First-principles data

r2SCAN predicts that AlLaY$_{2}$ (space group P4/mmm, #123) has a resistivity times mean free path along worst axis of 50.2 ×10⁻¹⁶ Ω m².